r2SCAN+rVV10 predicts that Bi2In5Te (I4/mcm) (no spin) has a ρ of 8.16 g/cm³, an atomization energy per atom of 2.64 eV atom⁻¹ and a total DOS at the Fermi energy of 0.48 per eV per atom.

MACE-MPA-0 (machine-learned potential) gives La2Mn2O3Te2 (I4/mmm) (-2.4% biaxial strain in the (100) plane, other dimensions held) a minimum optical phonon frequency ω_min at the Γ point (imaginary modes negative) of 82.58 cm^-1.

r2SCAN+rVV10 and r2SCAN gives anti-CdCl2-type Cs2O a conduction-band Fröhlich electron–phonon coupling constant of 1.71, an Eb (electron polaron) of 64 meV, an electron-polaron mass m_pol of 0.51 m_e, a hole Fröhlich parameter αh of 4.16, a h⁺ polaron binding energy of 163 meV and a hole polaron effective mass of 5.9 m_e.

r2SCAN+rVV10 gives V2B3 (Cmcm) a net spin moment of 0.00 Bohr magnetons per atom.

hybrid DFT (HSE06) predicts that TaLiO2 (P6_3/mmc) has a calculated bandgap energy of 2.72 eV.

DFT (r2SCAN) predicts that V5Si3 (I4/mcm) (at 300 K) has a 100 × F_cubic/F_harmonic at classical thermal displacements of 13, a percentage contribution of four-phonon processes to the scattering of heat-carrying phonons of 4 and an off-diagonal contribution to lattice thermal conductivity in percent of 3.

DFT (r2SCAN) gives Pd3RhMg4 (R-3m) a nearest-neighbour bond length d(Mg–Rh) of 2.67 Å and a nearest-neighbour bond length d(Mg–Pd) of 2.69 Å.

DFT (r2SCAN) gives PbMgC2O6 (R-3) a principal EFG component Vzz at the Pb site of -5.77 ×10²¹ V/m², an electric field gradient asymmetry η at the lead nucleus of 0.00, a principal EFG component Vzz at the Mg site of 0.069 ×10²¹ V/m², an electric field gradient asymmetry η at the magnesium nucleus of 0.00, an unsigned quadrupole coupling constant (QCC) of Mg of 0.332 MHz and a Mg NQR frequency ν_NQR (highest line) of 0.100 MHz.